Calculated properties

compound & symmetry & method & result \\
\hline
Cr2BrCl3 & Pm & r2SCAN+U+rVV10 & V_zz(Br) -11.0 ×10²¹ V/m²; Br quadrupolar asymmetry parameter η_Q 0.07; Br quadrupolar coupling constant C_Q (absolute value) 82.5 MHz; frequency of the uppermost Br NQR line 41.3 MHz \\
Cu2AgGa & Pmmn & r2SCAN meta-GGA & V_zz(Cu) -0.24 ×10²¹ V/m²; Cu quadrupolar asymmetry parameter η_Q 0.81; Cu quadrupolar coupling constant C_Q (absolute value) 1.27 MHz; frequency of the uppermost Cu NQR line 0.698 MHz; V_zz(Ag) -3.49 ×10²¹ V/m²; Ag quadrupolar asymmetry parameter η_Q 0.07 \\
TlUSe2Cl & P21/m & r2SCAN+rVV10 & V_zz(Tl) -3.77 ×10²¹ V/m²; Tl quadrupolar asymmetry parameter η_Q 0.65; V_zz(Cl) 3.50 ×10²¹ V/m²; Cl quadrupolar asymmetry parameter η_Q 0.14; Cl quadrupolar coupling constant C_Q (absolute value) 6.91 MHz; frequency of the uppermost Cl NQR line 3.47 MHz \\
CaRu2Sb3 & Cmcm & r2SCAN meta-GGA & V_zz(Ca) 0.47 ×10²¹ V/m²; Ca quadrupolar asymmetry parameter η_Q 0.32; Ca quadrupolar coupling constant C_Q (absolute value) 0.462 MHz; frequency of the uppermost Ca NQR line 0.098 MHz \\
Ca4Rh7Sn6 & Im-3m & r2SCAN meta-GGA & V_zz(Ca) 4.09 ×10²¹ V/m²; Ca quadrupolar asymmetry parameter η_Q 0.00; Ca quadrupolar coupling constant C_Q (absolute value) 4.04 MHz; frequency of the uppermost Ca NQR line 0.865 MHz; V_zz(Sn) 4.44 ×10²¹ V/m²; Sn quadrupolar asymmetry parameter η_Q 0.00 \\
ZrCu4Zn8 & I4/mmm & r2SCAN meta-GGA & V_zz(Zr) 4.06 ×10²¹ V/m²; Zr quadrupolar asymmetry parameter η_Q 0.00; Zr quadrupolar coupling constant C_Q (absolute value) 17.3 MHz; frequency of the uppermost Zr NQR line 5.18 MHz; V_zz(Cu) 1.79 ×10²¹ V/m²; Cu quadrupolar asymmetry parameter η_Q 0.88 \\
CaDyReH6 & F-43m & r2SCAN meta-GGA & V_zz(Ca) 0.00 ×10²¹ V/m²; V_zz(Dy) 0.00 ×10²¹ V/m²; V_zz(Re) 0.00 ×10²¹ V/m²; V_zz(H) 0.89 ×10²¹ V/m²; H quadrupolar asymmetry parameter η_Q 0.02; H quadrupolar coupling constant C_Q (absolute value) 0.062 MHz \\
Cu2HgSiSeS3 & Cm & r2SCAN meta-GGA & V_zz(Cu) 1.62 ×10²¹ V/m²; Cu quadrupolar asymmetry parameter η_Q 0.27; Cu quadrupolar coupling constant C_Q (absolute value) 8.59 MHz; frequency of the uppermost Cu NQR line 4.35 MHz; V_zz(Si) 0.62 ×10²¹ V/m² \\